First-principles data

Q: What does r2SCAN meta-GGA give for Ac2AsS (R-3m)?
A: The magnetic moment per formula unit is 0.00 μB.

Task: estimate the r²SCAN+U result for CuCo3O4 (Cmce).
Answer: total magnetic moment 0.00 μB/formula unit

Q: What does r2SCAN meta-GGA give for Ca3WO6 (P2_1/c, #14)?
A: The magnetic moment is 0.00 μB per formula unit.

Task: estimate the r2SCAN meta-GGA result for Ge2C (I4_1/amd, #141).
Answer: total magnetic moment 0.00 μB/formula unit

Q: What does r2SCAN meta-GGA give for FeGa4 (P4/mmm, #123) (remark: other calculations of this phase find no net moment)?
A: The net magnetic moment is 2.10 μB/formula unit.

Task: estimate the r2SCAN meta-GGA result for NiIr3Sb8 (P2/m, #10).
Answer: magnetic moment per formula unit 0.00 μB

Task: estimate the HSE12s result for CuNiO2 (C2/m, #12) (remark: doubtful; other calculations of this phase find no net moment).
Answer: total spin moment 1.0 μB per formula unit

Task: estimate the r2SCAN meta-GGA result for Ti2MoMn (Fm-3m, #225).
Answer: net moment 0.00 μB/formula unit

Q: What does r²SCAN+rVV10 give for Ag8Hg8FeSb7Se16 (P1, #1)?
A: The total magnetic moment is 0.00 μB/formula unit.

Q: What does r²SCAN+rVV10 give for RbYTe2 (P-3m1, #164)?
A: The total magnetic moment is 0.00 μB per formula unit.

Q: What does LDA (VWN) give for MnPt3O8 (R-3m, #166) (remark: other calculations of this phase find no net moment)?
A: The total magnetic moment per formula unit is 3.0 μB.

Task: estimate the rev-vdW-DF2 result for VHf2SSe5 (Cm, #8) (remark: another spin order may be lower).
Answer: total magnetic moment per formula unit 1.12 μB